{"compound": "trigonal TiAl (titanium aluminide)", "space_group": "P-3m1", "method": "GGA-PBE", "conventional cell volume [Å³]": 67.63, "number of formula units Z": 2}